Computed values

compound  symmetry  theory  result
tetragonal CdMnV  No. 107  SCAN+rVV10  volume of the conventional unit cell (6 atoms) 86.02 Å³
tetragonal magnesium selenide (MgSe)  No. 136  PET-OMat-S (machine-learned potential)  unit cell volume 225.1 Å³; number of atoms in the cell 8